Compound	Space group	Method	Selenium 4p band centre (filled states only, Fermi level at zero) [eV]
Cu2Rb2Se4Zr	No. 12	r2SCAN+rVV10	-3.55